Computed values

We ran SCAN on AgNi2Sn (Fm-3m) and found that its mean atomic volume is 14.1 Å3/atom. We ran PBE on V2SnC MAX phase (P63/mmc) and found that its formation energy per atom is -0.35 eV per atom. When the (100) surface of CrGeTe2 (Pnnm) (13.6 Å film) is calculated with LDA, the D(E) averaged from about 0.2 eV below to about 0.2 eV above EF is 0.281 states/eV per atom, the spin polarization around the Fermi energy is 99.33 % and the largest on-site spin moment is 3.807 μ_B. When NaPF6 (sodium hexafluorophosphate) (Fm-3m) (+4.5% (001) biaxial strain, out-of-plane dimension fixed) is calculated with r2SCAN, the average nearest-neighbor distance is 1.697 Å, the shortest F–neighbor distance in the first coordination shell is 1.619 Å and the maximum distance from F to its first-shell neighbors is 1.621 Å. When ZrO2 (zirconium(IV) oxide) (Ccce) (+2% biaxial strain in the (110) plane) is calculated with PBEsol, the cell length a is 5.010 Å, the length of lattice vector b is 5.174 Å and the lattice parameter c is 5.280 Å. We ran r2SCAN on beta-niobium monohydride and found that its magnetic moment per atom is 0.00 μB/atom. We ran PBE on the (010) Ta3CN2 surface (Ama2) (slab thickness = 13.5 Å) and found that its work function Φ is 4.75 eV. We ran HSE06 on CuSe2Br (P2_1/c) and found that its calculated energy gap is 1.63 eV.